Simulation summary

Crystal & Space group & System & Functional & Remark & Result \\
\hline
FePd (100) & P21/m, monoclinic & - & r²SCAN & - & γ_surf 1.8 J m⁻² \\
ordered Ba0.5Sr0.5Te2 & P4/nbm, tetragonal & - & r²SCAN+rVV10 & - & bulk modulus B_0 35 GPa \\
Sr2Ge3O8 & C2/m & V on Ge's site, site 4h at 0 0.26 0.5 & r²SCAN with HSE06 band edges & - & free-to-bound emission linewidth at 300 K (electron capture in charge state +1) 0.66 eV \\
Mn2NiGaC & P4/mmm, tetragonal & - & r²SCAN & - & partial DOS of Mn 3d states at E_F per eV and Mn atom 0.52; partial DOS of Ni 3d states at E_F per eV and Ni atom 0.53; partial DOS of Ga 4s states at E_F per eV and Ga atom 0.048; partial DOS of Ga 4p states at E_F per eV and Ga atom 0.15; partial DOS of C 2p states at E_F per eV and C atom 0.22 \\
YScPt4Ga2 & P-6m2 & - & r²SCAN & - & 450 nm reflectance 43 %; 550 nm reflectance 47 %; 633 nm reflectance 52 %; 650 nm reflectance 53 % \\
C16H14S4 & P21/c, monoclinic & - & HSE06 & - & theoretical minimum direct band gap 2.90 eV; theoretical E_g^SOC 2.86 eV \\
ordered In0.625Al0.375As & R3m, rhombohedral & N dopant on an As site (site 3 of 8), sublattice concentration 1/24 & SevenNet-0 (machine-learned potential) & - & substitution energy E_sub 1.3 eV \\
Ti3Zn2Sn & Cmmm, orthorhombic & - & r²SCAN & - & shortest Zn–Zn distance 2.71 Å; shortest Ti–Ti distance 2.75 Å; nearest-neighbour bond length d(Ti–Sn) 2.89 Å \\
TlScS2 & P63/mmc, hexagonal & - & r²SCAN & no self-trapped carrier was found & energy gain upon hole self-trapping 0.00 eV \\
V5Ga2C3 & R-3m, rhombohedral & - & LDA & - & volume per atom 11 Å³/atom \\
SrMgSbF & P4/nmm, tetragonal & - & r²SCAN & - & average on-site IFC (Sr) 71 N/m; average on-site IFC (Mg) 83 N/m; average on-site IFC (Sb) 97 N/m; average on-site IFC (F) 56 N/m \\
Cr2MoMn & R-3m, rhombohedral & - & PBEsol & doubtful & volume per atom 12 Å³/atom \\